First-principles data

Calculations on Ga2Zn2VZrHf2 [C222, No. 21] with HSE06 hybrid DFT yield a volume of the unit cell of 274.4 Å³ and a number of formula units Z of 2.
With PBE+D3(BJ), we obtain for W3TaS8 [Pmm2, No. 25] a volume of the unit cell of 212.1 Å³ and a number of formula units Z of 1.
Calculations on TiNaCsO3 [Cmcm, No. 63] with DFT-LDA yield a volume of the unit cell (Z = 4) of 357.7 Å³.
With r2SCAN meta-GGA, we obtain for Ga2Sc3 [I4/mcm, No. 140] a volume of the unit cell (Z = 16) of 1626 Å³.
Calculations on Dion–Jacobson Ta3Ba2CsO10 with DFT (PBE) yield a volume of the unit cell of 257.0 Å³ and a number of formula units Z of 1.
Calculations on Nb2Li3N4 [R-3m, No. 166] with r2SCAN meta-GGA yield a volume of the unit cell (hexagonal axes, Z = 3) of 263.5 Å³.
With DFT (PBEsol), we obtain for RhTcGeAs [P21/m, No. 11] a volume of the unit cell (8 atoms) of 120.0 Å³ and a volume per atom of 15.00 Å³.
With PET-OMAD-S+D3(BJ) (machine-learned potential), we obtain for Zn2CdMgTe4 [Pm, No. 6] a volume of the unit cell of 236.8 Å³ and a number of formula units Z of 1.
With MACE-MPA-0 (machine-learned potential), we obtain for GaSc2N3 [I4/mmm, No. 139] a volume of the unit cell of 132.8 Å³, a number of atoms in the cell of 12 and a volume per atom of 11.07 Å³.
Calculations on Cd4RbCs3O2Se4 [P1, No. 1] with HSE06 hybrid DFT yield a volume of the unit cell of 415.9 Å³, a number of atoms in the cell of 14 and a volume per atom of 29.70 Å³.
Calculations on Rb2TiBr5 [P4/mmm] with r2SCAN meta-GGA yield a volume of the unit cell of 291.8 Å³ and a number of atoms in the cell of 8.
Calculations on Sn2AuIn2 [P3m1, No. 156] with r2SCAN+SOC yield a volume of the unit cell (Z = 1) of 130.5 Å³.
Calculations on WOCl4 [I4] with vdW-DF2 yield a volume of the unit cell of 301.8 Å³, a number of formula units Z of 2 and a volume per atom of 25.15 Å³.
With r2SCAN+rVV10, we obtain for quartz-type BPO4 [P3121, No. 152] a volume of the unit cell (18 atoms) of 169.7 Å³.
With SevenNet-l3i5 (machine-learned potential), we obtain for AlMg2O4 [I4/mmm, No. 139] a volume of the unit cell of 144.5 Å³ and a number of formula units Z of 2.
With BEEF-vdW, we obtain for Y2VCo2 [Immm] a volume of the unit cell of 184.3 Å³ and a number of atoms in the cell of 10.
With r2SCAN+rVV10, we obtain for NbCrInO7 [P-1, No. 2] a volume of the unit cell (20 atoms) of 315.0 Å³.
With r2SCAN meta-GGA, we obtain for Ir2GeSb [Pmc21, No. 26] a volume of the unit cell of 139.4 Å³ and a number of formula units Z of 2.
With r2SCAN meta-GGA, we obtain for anti-ReO3 Cu3N a volume of the unit cell (Z = 1) of 54.33 Å³.
Calculations on MgZn3SSe3 [Cm] with PET-OMAD-S (machine-learned potential) yield a volume of the unit cell of 359.2 Å³ and a number of formula units Z of 2.
With r2SCAN+rVV10, we obtain for Hg2K5Te5 [C2/m, No. 12] a volume of the unit cell of 889.2 Å³, a number of atoms in the cell of 24 and a volume per atom of 37.05 Å³.
With DFT (PBEsol), we obtain for V2InYO8 [I-4, No. 82] a volume of the unit cell of 270.8 Å³, a number of atoms in the cell of 24 and a volume per atom of 11.28 Å³.
With MACE-MPA-0 (machine-learned potential), we obtain for NaAgCl2 [P3m1] a volume of the unit cell (4 atoms) of 116.9 Å³ and a volume per atom of 29.22 Å³.
Calculations on SnZr3O8 [Ia-3, No. 206] with DFT (PBEsol) yield a volume of the unit cell of 1082 Å³ and a number of atoms in the cell of 96.
Calculations on PtFr3O4 [I4/mmm, No. 139] with r2SCAN meta-GGA yield a volume of the unit cell (16 atoms) of 392.6 Å³.
With SCAN, we obtain for Sn2Si2SO7 [Cm, No. 8] a volume of the unit cell (24 atoms) of 306.3 Å³.
With r2SCAN+SOC, we obtain for TiNb3C2Ge2 [P3m1, No. 156] a volume of the unit cell of 112.7 Å³ and a number of atoms in the cell of 8.
With r2SCAN meta-GGA, we obtain for Ni15O16 [P-1, No. 2] a volume of the unit cell of 283.3 Å³, a number of formula units Z of 1 and a volume per atom of 9.140 Å³.
Calculations on Nb5TaP6 [R3, No. 146] with PET-OMat-S (machine-learned potential) yield a volume of the unit cell (hexagonal axes, 36 atoms) of 704.1 Å³.
With DFT (PBE), we obtain for WHfSiGe [Pmmm, No. 47] a volume of the unit cell (4 atoms) of 66.36 Å³.
Calculations on Ta4Pd [I4/m] with DFT (PBEsol) yield a volume of the unit cell of 170.9 Å³ and a number of formula units Z of 2.
Calculations on Al4Co8ScZr3 [Pm-3m, No. 221] with DFT (PBEsol) yield a volume of the unit cell (Z = 1) of 213.9 Å³.